First-principles data

Q: What does r²SCAN+rVV10 give for Y$_{6}$InSi$_{2}$Se$_{3}$ (#12)?
A: The distance to the convex hull is 100 meV atom⁻¹, the cohesive energy per atom is 5.29 eV atom⁻¹, the N(E$_{F}$) is 0.34 per eV per atom, the bare Sommerfeld coefficient is 9.6 mJ/(mol K²) and the density ρ is 5.18 g/cm3.

Q: What does r²SCAN+rVV10 give for TiSnSe$_{3}$ (#11)?
A: The distance to the convex hull is 81 meV atom⁻¹, the cohesive energy per atom is 4.19 eV atom⁻¹, the N(E$_{F}$) is 0.23 per eV per atom, the bare Sommerfeld coefficient is 2.70 mJ/(mol K²), the density ρ is 5.49 g/cm3 and the spin-orbit-corrected formation energy per atom is -0.889 eV atom⁻¹.

Task: estimate the DFT-r2SCAN result for Y$_{3}$RhCu$_{2}$ (#123).
Answer: distance to the convex hull 37 meV atom⁻¹, cohesive energy per atom 4.70 eV atom⁻¹, N(E$_{F}$) 0.67 per eV per atom, bare Sommerfeld coefficient 9.42 mJ/(mol K²) and density ρ 6.69 g/cm3

Q: What does DFT-r2SCAN give for La$_{2}$Pt$_{9}$Ga (#65)?
A: The distance to the convex hull is 0.0 meV atom⁻¹, the cohesive energy per atom is 6.06 eV atom⁻¹, the N(E$_{F}$) is 0.49 per eV per atom, the bare Sommerfeld coefficient is 13.9 mJ/(mol K²), the density ρ is 15.67 g/cm3 and the spin-orbit-corrected formation energy per atom is -0.875 eV atom⁻¹.

Q: What does DFT-r2SCAN give for ZrCrFe (#38)?
A: The distance to the convex hull is 122 meV atom⁻¹, the cohesive energy per atom is 4.59 eV atom⁻¹, the N(E$_{F}$) is 0.85 per eV per atom, the bare Sommerfeld coefficient is 6.00 mJ/(mol K²) and the density ρ is 7.01 g/cm3.

Q: What does PET-OMAD-S (machine-learned potential) give for KLiS (#129)?
A: The standard entropy at 298.15 K is 88.23 J/(mol K).

Q: What does DFT-r2SCAN give for ScMn$_{6}$GaSn$_{5}$ (#187)?
A: The distance to the convex hull is 9 meV atom⁻¹, the cohesive energy per atom is 3.45 eV atom⁻¹, the N(E$_{F}$) is 0.61 per eV per atom, the bare Sommerfeld coefficient is 18.8 mJ/(mol K²), the density ρ is 7.28 g/cm3 and the spin-orbit-corrected formation energy per atom is -0.176 eV atom⁻¹.

Q: What does PBEsol+DMFT give for Fe3Co5Pt (Imm2)?
A: The electronic specific heat coefficient is 122.13 mJ/(mol K²).

Task: estimate the DFT-r2SCAN result for La$_{2}$Rh$_{3}$IrGa$_{4}$ (#115).
Answer: distance to the convex hull 12 meV atom⁻¹, cohesive energy per atom 5.14 eV atom⁻¹, N(E$_{F}$) 0.44 per eV per atom, bare Sommerfeld coefficient 10.3 mJ/(mol K²), density ρ 9.32 g/cm3 and spin-orbit-corrected formation energy per atom -0.866 eV atom⁻¹

Q: What does PET-OMAD-S (machine-learned potential) give for TaWTiRu (#216)?
A: The lowest zone-centre optic mode frequency (negative when imaginary) is 145.6 1/cm, the mean linear expansion coefficient α at 300 K is 7.158 10⁻⁶/K, the Grüneisen constant γ at 300 K is 1.923, the heat capacity at constant pressure (300 K) is 94.44 J/(mol K) and the standard entropy at 298.15 K is 127.72 J/(mol K).

Task: estimate the r²SCAN+U result for inverse spinel NiFe$_{2}$O$_{4}$ (#74).
Answer: phonon entropy S$_{ph}$(50 K) 4.2 J/(mol K), phonon entropy S$_{ph}$(100 K) 21.7 J/(mol K), phonon entropy S$_{ph}$(200 K) 72.8 J/(mol K), phonon entropy S$_{ph}$(298 K) 120.4 J/(mol K), phonon entropy S$_{ph}$(600 K) 225.4 J/(mol K) and phonon entropy S$_{ph}$(1000 K) 310.8 J/(mol K)
In the lab, NiFe2O4 (trevorite, Fd-3m) shows a standard entropy of 31.5 cal/(mol K) (298.15 K).

Q: What does DFT-r2SCAN give for La2GaAl7 (P4mm)?
A: The distance to the convex hull is 3 meV atom⁻¹, the cohesive energy per atom is 4.01 eV atom⁻¹, the N(E$_{F}$) is 0.49 per eV per atom, the bare Sommerfeld coefficient is 11.6 mJ/(mol K²) and the density ρ is 4.25 g/cm3.